First-principles data

Task: estimate the r2SCAN result for SrB5C2N2H3 (space group Cmc2_1).
Answer: net magnetization 0.00 μB/atom

Q: What does r2SCAN+rVV10 give for C6H2Br2ClF (space group P21/c)?
A: The calculated minimum direct band gap is 3.98 eV.

Q: What does r2SCAN+rVV10 give for a film of Ni2B(211) (I4/mcm) on RuO2(110) (P4_2/mnm)?
A: The work of interfacial separation is 2.57 J/m², the smallest cross-interface atomic separation is 1.39 Å and the work function difference (film minus the substrate) is -0.197 eV.

Q: What does r2SCAN give for Cu3AgIn (space group Cm)?
A: The calculated energy band gap is 0.00 eV.

Task: estimate the HLE16 result for Rb2HgSnSe4 (space group I-42m).
Answer: calculated smallest direct gap 2.291 eV

Task: estimate the r2SCAN+SOC result for p-type conduction in barium magnesium germanide (BaMg2Ge2) (space group I4/mmm) (remark: The undoped crystal's own electrons and holes change the coefficient by 10 μV/K or more up to 10²⁰ per cm³ at 300 K, up to 10²¹ at 600 K and up to 10²¹ at 900 K, and the second set's often at heavier doping and lower temperature too. Those values, of which some even have their sign reversed, hang on the overlap, and on giving electrons and holes the same relaxation time. r2SCAN can close a real gap. HSE06 gives these bands no gap).
Answer: absolute Seebeck coefficient S(T = 900 K) at doping level N = 1e+18 cm⁻³ -26 μV K⁻¹, absolute Seebeck coefficient S(T = 900 K) at doping level N = 1e+19 cm⁻³ -26 μV K⁻¹, absolute Seebeck coefficient S(T = 900 K) at doping level N = 1e+20 cm⁻³ -21 μV K⁻¹ and absolute Seebeck coefficient S(T = 900 K) at doping level N = 1e+21 cm⁻³ 21 μV K⁻¹

Q: What does r2SCAN give for Mg3PtO2(BO3)2 (space group C2/m)?
A: The magnesium phonon band centre is 323 cm^-1, the platinum phonon band centre is 209 cm^-1, the boron phonon band centre is 898 cm^-1 and the oxygen phonon band centre is 525 cm^-1.

Q: What does r2SCAN give for NaTcF6 (space group R-3)?
A: The Curie point is 5.6 K, the magnetic ordering temperature in the mean-field approximation is 7.4 K, the Curie-Weiss temperature θ_CW is 7.4 K, the total magnon bandwidth W_mag is 3.2 meV, the magnon stiffness constant D is 8.8 meV Å² and the exchange constant A is 0.06 pJ/m.

Task: estimate the r2SCAN result for the Au-In compound Au5In (space group Cmmm).
Answer: modulus of rigidity 17.4 GPa, elastic modulus 50.0 GPa, ν 0.44, mass density 16.8 g/cm³, inverse volume compressibility 137 GPa and A_U 0.87

Task: estimate the r2SCAN+rVV10 result for C18H12CuKN2O2 (space group P-1).
Answer: per-atom electron population of the occupied O(2p) states 4.8, O 2p-band center vs. VBM (occupied states) -4.23 eV, per-atom electron population of the occupied N(2p) states 3.3, N 2p-band center vs. VBM (occupied states) -5.76 eV, per-atom electron population of the occupied H(1s) states 0.6 and H 1s-band center vs. VBM (occupied states) -6.90 eV

Q: What does r2SCAN give for La2Ta2O7F2 (space group C2/m)?
A: The per-atom electron population of the occupied O(2p) states is 4.9, the O 2p-band center vs. VBM (occupied states) is -2.14 eV, the per-atom electron population of the occupied F(2p) states is 5.5 and the F 2p-band center vs. VBM (occupied states) is -3.25 eV.

Q: What does r2SCAN+rVV10 give for ordered Hf0.25Zr0.75Se2 (space group R-3m)?
A: The calculated energy band gap is 0.55 eV.

Task: estimate the r2SCAN+rVV10 result for TlDyCdCl6 (space group P-31c).
Answer: electric field gradient (EFG) V_zz at cadmium nuclei -0.22 ×10²¹ V/m², (V_xx − V_yy)/V_zz at the Cd site 0.00, electric field gradient (EFG) V_zz at chlorine nuclei -5.35 ×10²¹ V/m² and (V_xx − V_yy)/V_zz at the Cl site 0.68

Q: What does LDA give for neutral antisite phosphorus on the indium sublattice (site 6 of 7) in In7P3AsSb3 (space group Cm) (42-atom supercell, referenced to the pure elements) (remark: doubtful: it includes the strain energy of another functional's geometry)?
A: The formation enthalpy is 2.15 eV.

Q: What does PBEsol give for L12 Fe3Ga?
A: The DOS within ~0.4 eV of E_F is 0.676 states/eV per atom, the spin polarization near the Fermi level is -14.33 % and the largest on-site spin moment is 2.344 Bohr magnetons.
In experiments on Fe3Ga (Fm-3m), the ordered moment is 2.18 μB (for Fe, 298 K, site D).

Q: What does r2SCAN give for Ba3Eu2Si2N6 (space group C2/c)?
A: The effective density of states at the valence band edge at 300 K is 2.5e+20 cm^-3, the ΔE to next VB (same spin) is 0.00 eV and the absolute energy difference between the majority- and minority-spin VBMs is 1.78 eV.

Q: What does r2SCAN give for BaCa2H6 (space group P4/nmm)?
A: The average volume per atom is 14.9 Å^3/atom.

Task: estimate the r2SCAN result for tungsten iron boride (WFe2B) (space group Cmcm).
Answer: modulus of rigidity 158 GPa, elastic modulus 394 GPa, ν 0.25, mass density 12 g/cm³, inverse volume compressibility 257 GPa and A_U 0.37

Q: What does r2SCAN give for lanthanum copper silver germanide (La2Cu4AgGe3) (space group P-4m2)?
A: The average Bader volume per La atom is 21.7 Å³, the average Bader volume per Cu atom is 15.0 Å³, the average Bader volume per Ag atom is 19.3 Å³ and the average Bader volume per Ge atom is 20.4 Å³.

Task: estimate the HSE06 result for Sn4Ge7Si (space group P3m1).
Answer: calculated energy band gap 0.00 eV

Q: What does r2SCAN+rVV10 give for C22H22CoN8O6S2 (space group P-1)?
A: The VBM offset between the two spin channels is 0.18 eV and the E_CBM(opposite spin) − E_CBM is 0.11 eV.

Q: What does r2SCAN give for MgGaAlO4 (space group P4122)?
A: The modulus of rigidity is 95.7 GPa, the elastic modulus is 246 GPa, the ν is 0.29, the mass density is 4.44 g/cm³, the inverse volume compressibility is 193 GPa and the A_U is 1.0.

Q: What does r2SCAN give for the Y-Cu-Al compound YCu3Al2 (space group P6/mmm)?
A: The heat of formation is -0.38 eV/atom.

Q: What does r2SCAN+rVV10 give for samarium thulium indium telluride (Sm2TmIn3Te6) (space group C2/m)?
A: The DOS at the Fermi level (SOC included) is 0.02 per eV per atom.

Q: What does r2SCAN give for calcium scandium zirconium nitride (CaScZr2N4) (space group Imma)?
A: The per-atom electron population of the occupied Sc(3d) states is 1.5, the E_F-referenced center of mass of the occupied Sc 3d partial DOS is -3.61 eV, the per-atom electron population of the occupied Zr(4d) states is 2.2, the E_F-referenced center of mass of the occupied Zr 4d partial DOS is -4.33 eV, the per-atom electron population of the occupied N(2p) states is 4.3 and the E_F-referenced center of mass of the occupied N 2p partial DOS is -4.07 eV.

Q: What does r2SCAN+rVV10 shifted to the HSE06 gap give for francium palladium selenide (Fr2PdSe2) (space group Immm)?
A: The real part of the refractive index for E ∥ a at 589 nm is 3.25, the refractive index along the b axis at 589 nm is 2.64 and the n_c(589 nm) is 2.25.

Task: estimate the r2SCAN result for the Mg-Pd-Ag compound Mg5Pd2Ag (space group Pbam).
Answer: per-atom electron population of the occupied Pd(4d) states 9.7, E_F-referenced center of mass of the occupied Pd 4d partial DOS -3.06 eV, per-atom electron population of the occupied Ag(4d) states 9.9 and E_F-referenced center of mass of the occupied Ag 4d partial DOS -5.68 eV

Task: estimate the r2SCAN+rVV10 result for BaInAlTe4 (space group P4/nbm) (at 600 K).
Answer: frequency ω at which the normalized cumulative κ_L reaches 50% 27 cm^-1 and frequency ω at which the normalized cumulative κ_L reaches 90% 69 cm^-1

Q: What does HSE06 give for the Co-Ni-Cu compound CoNiCu2 (space group R-3m) (remark: doubtful: it includes the strain energy of another functional's geometry)?
A: The heat of formation is 0.02 eV/atom.

Task: estimate the r2SCAN result for the Fe-Ni-Zn compound Fe6Ni5Zn (space group Cmmm).
Answer: closest Fe–Fe contact distance 2.48 Å, nearest-neighbour Fe–Ni distance 2.49 Å, closest Ni–Ni contact distance 2.49 Å and nearest-neighbour Ni–Zn distance 2.51 Å

Task: estimate the r2SCAN result for TlAlPAs (space group R3m).
Answer: hole conductivity effective mass (directional harmonic mean) 0.089 m_0

Task: estimate the HSE06+SOC result for p-type conduction in Sr-Mg-Bi compound SrMg5Bi4 (space group P-3m1).
Answer: absolute Seebeck coefficient S(T = 300 K) at doping level N = 1e+19 cm⁻³ 36 μV K⁻¹ and absolute Seebeck coefficient S(T = 300 K) at doping level N = 1e+20 cm⁻³ 69 μV K⁻¹